First-principles data

HSE06+D3 predicts that Rb2WSb6O18(IO3)2 in #164 has a calculated band gap in the presence of spin-orbit coupling of 4.01 eV and a formation energy with respect to competing phases of 44 meV per atom.

r²SCAN gives NdP5 in P21/m (at 600 K) a 50% thermal conductivity accumulation frequency of 53 cm^-1 and a 90% thermal conductivity accumulation frequency of 138 cm^-1.

HSE06 + SOC gives holes in CuGe2P3 in #9 a S at carrier concentration 1e+18 cm⁻³ and T = 600 K of 526 μV K⁻¹, a S at carrier concentration 1e+19 cm⁻³ and T = 600 K of 336 μV K⁻¹, a S at carrier concentration 1e+20 cm⁻³ and T = 600 K of 167 μV K⁻¹ and a S at carrier concentration 1e+21 cm⁻³ and T = 600 K of 60 μV K⁻¹.

r²SCAN+rVV10 predicts that C24H30N2O6 in #1 has a m_h* (17° from b) of 5.0 m0 and an effective mass of holes at 18° to the bc-plane normal of 10 m0.

r²SCAN gives CrB-type strontium monogermanide a ρ_a(300 K) of 37 uOhm cm, a ρ_b(300 K) of 100 uOhm cm and a ρ_c(300 K) of 22 uOhm cm.

LDA predicts that Y3CuGa2Al3 in #189 has a mean atomic volume of 18.7 Å3/atom.

r²SCAN predicts that FeCo2 in #65 has a mean atomic volume of 11.3 Å3/atom.

r²SCAN+rVV10 predicts that BaSnS2 in #26 has a m*_h,b of 0.37 m0, a m_h* (∥ c) of 0.42 m0 and a hole effective mass along [100] of 0.59 m0.

r²SCAN shifted to the HSE06 gap + SOC gives Cs3KI4 in #65 a real part of the refractive index for E ∥ a at 589 nm of 1.75, a refractive index n_b at 589 nm of 1.74 and a n_c(589 nm) of 1.74.

PET-OMat-S (machine-learned potential) gives CaZnTe2 in #162 a frequency of the highest optical mode at Γ in the computed cell of 211.3 cm^-1.

Experiment gives AgAsSe2 (rocksalt (B1), Fm-3m) a band gap of 0.9 eV. MS2 predicts that AgAsSe2 in R-3m has a calculated electronic band gap of 0.00 eV.

PET-MAD-S 1.6 (machine-learned potential) predicts that Pb4ZnSe5 in #166 (remark: without LO-TO splitting) has an ω_max(Γ) of 171 cm^-1.

r²SCAN predicts that WRh6Pt2 in C2/m has a small-sphere absorption in water over the 400–700 nm range of 7.6 μm²/μm³ and a small-sphere absorption in water over the 700–1350 nm range of 2.0 μm²/μm³.

HSE06 predicts that a complex of an Y-on-Zr substitution and interstitial F in monoclinic zirconia in #14 (remark: Y_Zr–F_i(0) can rearrange into a lower defect; the host may rearrange around Y_Zr–F_i(0); Y_Zr–F_i can rearrange into a lower defect) has a (2−/0) transition level above the valence band of 1.85 eV and a (2−/0) transition level below the conduction band of 3.36 eV.

r²SCAN+U gives CoZrRuO6 in #149 a maximum local magnetic moment of 1.52 Bohr magnetons, a magnetic polarization J of 0.00 T and a lowest energy among non-FM spin configurations, referenced to FM of -41 meV per magnetic atom.

HSE06 gives Mg2ZnHg3Se3Te3 in #8 a volumetric mass density of 6.092 g/cm3, an average distance from each atom to its closest neighbor of 2.650 Å, a lattice parameter along the a axis of 7.645 Å, a cell parameter along the b axis of 13.25 Å, a c-axis lattice parameter of 7.628 Å and a lattice angle β of the conventional cell of 109.5 deg.

r²SCAN gives Ba3Cu2Al2F16 in #4 a magnetic moment of 0.00 μB/atom.

r²SCAN+U predicts that PaPuO4 in #141 has a main component V_zz of the EFG tensor at O of 0.86 ×10²¹ V/m², an asymmetry parameter η of the O EFG tensor of 0.75, a magnitude of C_Q(O) of 0.529 MHz and a highest nuclear quadrupole resonance frequency of oxygen of 0.146 MHz.

r²SCAN predicts that Ca5AuZn2 (101) in #140 (terminated by a half-occupied layer of Ca, with Ca and Zn beneath) has a directionally averaged tensile surface stress of 0.7 N/m.

PBEsol+DMFT predicts that Ru2Ir2Co (11-20) in #160 (5.3-Å-thick slab) has a largest lasting magnetic moment of any d shell in the paramagnetic regime of 1.015 Bohr magnetons, a largest unscreened (instantaneous) d-shell local moment of 1.714 Bohr magnetons and a QP mass enhancement of 1.842.

r²SCAN predicts that MgIn2SnO6 in #146 (remark: signs depend on the cell's orientation) has a piezoelectric coefficient e11 of -0.08 C/m², a piezoelectric coefficient e14 of 0.11 C/m², a piezoelectric coefficient e15 of -0.05 C/m², a piezoelectric coefficient e22 of 0.07 C/m², a piezoelectric coefficient e31 of -0.30 C/m² and a piezoelectric coefficient e33 of -0.86 C/m².

PET-MAD-S 1.6 (machine-learned potential) gives Ba3Ag2P4 in #12 a ΔE_f of -0.88 eV per atom.

r²SCAN gives MoMnCo21B6 in #216 a number of 2p electrons per boron atom in filled states of 2.9 and an E_F-referenced center of mass of the occupied B 2p partial DOS of -4.72 eV.

r²SCAN with HSE06 band edges predicts that interstitial Zn in Si (silicon) (defect formation energy minimized over growth conditions) (remark: further charges may be stable) has a defect formation energy at the valence band maximum (q = +1) of 1.85 eV and a defect formation energy at the valence band maximum (q = 0) of 2.72 eV.

r²SCAN predicts that the Y2Au–germanium (110) interface has a γ_int of -0.92 J/m².

r²SCAN predicts that Nb3Mn8Fe in P3m1 has an average Bader volume of Nb of 15.8 Å³, an average Bader volume of Mn of 13.4 Å³ and an average Bader volume of Fe of 14.2 Å³.

r²SCAN predicts that Ba4IrGa in #15 has an average Bader volume of Ba of 35.6 Å³, an average Bader volume of Ir of 35.9 Å³ and an average Bader volume of Ga of 60.2 Å³.

r²SCAN+rVV10 predicts that C3H6N2O in #88 has a number of 2p electrons per carbon atom in filled states of 2.5, a band center ε_2p − E_VBM of occupied C states of -5.47 eV, a number of 1s electrons per hydrogen atom in filled states of 0.6, a band center ε_1s − E_VBM of occupied H states of -6.10 eV, a number of 2p electrons per oxygen atom in filled states of 4.7 and a band center ε_2p − E_VBM of occupied O states of -2.87 eV.

r²SCAN gives a complex of a Ge-on-Y substitution and a vacancy on the Y sublattice in cubic yttrium oxide (remark: Ge_Y–v_Y(-4) may not be converged) a (4−/2−) transition level above the valence band of 3.77 eV.

r²SCAN predicts that Ce5Sm3N8 in R-3m has a mean atomic volume of 16.2 Å3/atom.

r²SCAN predicts that PdAg5 in #65 has a compression modulus of 114 GPa.

r²SCAN+rVV10 predicts that Ba4Rh2AgZn in #187 has a wavelength of the dip in R(λ) of 400 nm and a dip reflectivity R_dip of 45 %.